Formula  Space group  Theory  Result
CdLiCl₃  P2₁/m, no. 11  r2SCAN+rVV10 shifted to the HSE06 gap  RI at 589 nm (vibration direction 21° from a) 1.80; refractive index nb at 589 nm 1.83; index of refraction at 589 nm for light polarized 29° from the c-axis 1.83
arsenic pentafluoride  I4/m, no. 87  r2SCAN+rVV10 shifted to the HSE06 gap  ordinary refractive index at 589 nm 1.48; c-axis refractive index at 589 nm 1.47
lead(II) hexanoate  P1̄, no. 2  r2SCAN shifted to the HSE06 gap + SOC  RI at 589 nm (vibration direction 34° from a) 1.66; 589 nm refractive index along an indicatrix axis inclined at 38° to b 1.67; index of refraction at 589 nm for light polarized 43° from the c-axis 1.70
Na₅IBr₄  I4/mmm, no. 139  r2SCAN shifted to the HSE06 gap + SOC  ordinary refractive index at 589 nm 1.76; c-axis refractive index at 589 nm 1.75